First-principles data

Formula, Space group, Functional, Remark, Result
Cd4SO3, P63mc, WC, -, volume of the conventional unit cell 289.6 Å³; number of atoms in the cell 16
La2Rh4NiPdB2, I4/mmm, HSE, -, volume of the conventional unit cell 302.5 Å³; number of atoms in the cell 20; volume per atom 15.13 Å³
TaIrAu, Pnma, r²SCAN, -, volume of the conventional unit cell 194.2 Å³; number of atoms in the cell 12
Sr2Fe2Rh3B4, Fmmm, r²SCAN, -, volume of the conventional unit cell (44 atoms) 600.2 Å³; volume per atom 13.64 Å³
Ni2AgSn6, C2/m, SevenNet-l3i5 (machine-learned potential), -, volume of the conventional unit cell 397.9 Å³; number of atoms in the cell 18
Rh8Cu, I4/mmm, HSE12, -, volume of the conventional unit cell 241.0 Å³; number of formula units Z 2
TaNbC2, Pmm2, PET-OMat-S (machine-learned potential), -, volume of the conventional unit cell 46.71 Å³; number of formula units Z 1
hcp Ru, P63/mmc, GGA-PBE, -, volume of the conventional unit cell 27.48 Å³; number of atoms in the cell 2
Ga5NPAs3, Imm2, r²SCAN, -, volume of the conventional unit cell 391.0 Å³; number of formula units Z 2; volume per atom 19.55 Å³
Ti3Cu4, I4/mmm, EAM (force field), doubtful: it relaxed to a cell whose proportions differ from the given one's by over 8%, volume of the conventional unit cell (Z = 2) 202.1 Å³
SrZn2F6, P-31m, r²SCAN, -, volume of the conventional unit cell 127.3 Å³; number of formula units Z 1; volume per atom 14.14 Å³
cubic V3Si, -, r²SCAN, -, volume of the conventional unit cell 102.4 Å³; number of formula units Z 2
C4H12Si, Pnma, rVV10, -, volume of the conventional unit cell (68 atoms) 612.8 Å³
Ba3Mg2Cu2As4, P-3m1, r²SCAN, -, volume of the conventional unit cell (Z = 1) 285.0 Å³; volume per atom 25.91 Å³
SrZr4C4O, P4/nmm, r²SCAN, -, volume of the conventional unit cell 276.6 Å³; number of formula units Z 2; volume per atom 13.83 Å³
pyrochlore Y2Hf2O7, -, r²SCAN, -, volume of the conventional unit cell (88 atoms) 1144 Å³